DFT results

Within r2SCAN+U, MnHfTa₂O₆ in Imm2 is found to have a volume of the conventional unit cell (40 atoms) of 479.2 Å³.

InN in F4̄3m was studied in PET-OMat-S (machine-learned potential), where its conventional cell volume equals 128.9 Å³ and its number of formula units Z equals 4.

Within r2SCAN+rVV10, Y₂Sc₂AlN₅ in C2/m is found to have a conventional cell volume of 241.5 Å³ and a number of formula units Z of 2.

Na₃AsS₄ in P4̄2₁c was studied in DFT-r2SCAN, where its unit cell volume equals 352.2 Å³ and its number of atoms in the cell equals 16.

Sn2GeSi5 in Amm2 was studied in PET-OMat-S (machine-learned potential), where its unit cell volume equals 388.1 Å³ and its number of formula units Z equals 2.

SrTaN₂ in R3̄m was studied in DFT-r2SCAN, where its unit-cell volume (hexagonal axes, 12 atoms) equals 158.0 Å³.

Within DFT-r2SCAN, ZrOSe in P4/nmm is found to have a unit cell volume (6 atoms) of 90.12 Å³.

Within DFT-r2SCAN, Y₄FePd in C2/c is found to have a volume of the conventional unit cell (Z = 4) of 625.0 Å³.